Simulation summary

We ran PET-MAD-S 1.6 (machine-learned potential) on In5AlP2As3Sb (P1, No. 1) and found that its unit cell volume is 329.8 Å³ and its number of atoms in the cell is 12.
When ReCrBa2O6 (Fm-3m, No. 225) is calculated with DFT (PBE) (remark: doubtful), the unit cell volume (Z = 4) is 518.0 Å³ and the volume per atom is 12.95 Å³.
When HgCuAgGeSe4 (I-4, No. 82) is calculated with PET-OMAD-S (machine-learned potential), the unit cell volume (16 atoms) is 387.2 Å³ and the volume per atom is 24.20 Å³.
We ran PET-OMat-S (machine-learned potential) on SrCoF6 (R-3m) and found that its unit cell volume (hexagonal axes) is 306.9 Å³, its number of atoms in the cell is 24 and its volume per atom is 12.79 Å³.
We ran r2SCAN+U+rVV10 on Pb3TiO4 (Pm) and found that its cell volume V is 1212 Å³ and its number of atoms in the cell is 72.
We ran HSE06 hybrid DFT on RbCsSe (P42/mmc, No. 131) and found that its unit cell volume is 283.7 Å³ and its number of atoms in the cell is 6.
We ran MACE-MPA-0 (machine-learned potential) on MoPd4 (R-3m, No. 166) and found that its unit-cell volume (hexagonal axes, 15 atoms) is 235.9 Å³.
When MnTiAs (P-62m, No. 189) is calculated with r2SCAN+rVV10, the unit-cell volume is 130.6 Å³ and the number of formula units Z is 3.
When HfSnO4 (P2/c) is calculated with DFT (PBE), the volume of the unit cell is 151.4 Å³ and the number of formula units Z is 2.
We ran PET-OMAD-S (machine-learned potential) on Sb3As (R-3m, No. 166) and found that its cell volume (hexagonal axes) is 665.8 Å³, its number of atoms in the cell is 24 and its volume per atom is 27.74 Å³.
We ran DFT (PBE) on rock-salt hafnium nitride (Fm-3m, No. 225) and found that its unit cell volume (8 atoms) is 94.11 Å³.
We ran PBE+D3 on InNaO (P4/mmm) and found that its unit-cell volume (3 atoms) is 51.19 Å³.
We ran PET-OMat-S (machine-learned potential) on InSrK2 (P4/mmm, No. 123) and found that its cell volume V (Z = 1) is 201.4 Å³.
We ran r2SCAN+D3(BJ) on Zn6Pd5 (C2/m, No. 12) and found that its unit cell volume is 316.5 Å³ and its number of formula units Z is 2.
When aluminum antimonide is calculated with PBEsol+D3, the unit cell volume is 229.6 Å³ and the number of formula units Z is 4.
When cubic barium titanate (Pm-3m, No. 221) is calculated with revTPSS, the unit-cell volume is 64.24 Å³ and the number of atoms in the cell is 5.
When MoMnAs (P-43m) is calculated with PET-OMat-S (machine-learned potential), the volume of the conventional unit cell is 188.4 Å³, the number of formula units Z is 4 and the volume per atom is 15.70 Å³.
We ran DFT (PBEsol) on A15 trichromium silicide and found that its conventional cell volume (Z = 2) is 89.04 Å³ and its volume per atom is 11.13 Å³.
We ran DFT (PBEsol) on MoGdN3 (Cmcm, No. 63) and found that its unit cell volume is 270.7 Å³, its number of formula units Z is 4 and its volume per atom is 13.54 Å³.
When AuPF6 (Fm-3m) is calculated with SevenNet-l3i5 (machine-learned potential), the unit cell volume is 591.6 Å³, the number of atoms in the cell is 32 and the volume per atom is 18.49 Å³.
When Ti2CaSrO6 (P4/mmm, No. 123) is calculated with r2SCAN meta-GGA, the unit cell volume is 116.8 Å³, the number of formula units Z is 1 and the volume per atom is 11.68 Å³.
When LuP5O14 (C2/c, No. 15) is calculated with r2SCAN meta-GGA, the conventional cell volume is 2018 Å³ and the number of formula units Z is 8.
When Fe2YLaCSi2 (Cm, No. 8) is calculated with HSE03, the unit cell volume is 227.3 Å³, the number of formula units Z is 2 and the volume per atom is 16.23 Å³.
We ran DFT (PBEsol) on V2GeSi3 (Amm2, No. 38) and found that its unit cell volume (12 atoms) is 155.3 Å³.
When vanadium nitride (I41md, No. 109) is calculated with r2SCAN+rVV10, the cell volume V is 67.95 Å³ and the number of atoms in the cell is 8.
We ran PET-OMat-S+D3(BJ) (machine-learned potential) on aluminum nitride and found that its unit cell volume is 41.61 Å³, its number of atoms in the cell is 4 and its volume per atom is 10.40 Å³.
When CoFe (R-3m, No. 166) is calculated with SevenNet-l3i5 (machine-learned potential), the unit cell volume (hexagonal axes, Z = 3) is 66.24 Å³.
We ran r2SCAN meta-GGA on AcCd2KF8 (I-4m2, No. 119) and found that its unit cell volume (24 atoms) is 367.2 Å³.
When Bi2Au3K2Cs (R-3m, No. 166) is calculated with r2SCAN+rVV10, the unit cell volume (hexagonal axes, 24 atoms) is 765.6 Å³ and the volume per atom is 31.90 Å³.
When La2UO6 (P-3m1, No. 164) is calculated with r2SCAN meta-GGA, the volume of the conventional unit cell (Z = 1) is 130.6 Å³ and the volume per atom is 14.51 Å³.
We ran r2SCAN meta-GGA on Pb3Zr5Se (P63/mcm, No. 193) and found that its volume of the conventional unit cell (Z = 2) is 402.3 Å³.
We ran r2SCAN meta-GGA on AlGaSi2As2 (P3m1, No. 156) and found that its unit-cell volume is 131.5 Å³ and its number of formula units Z is 1.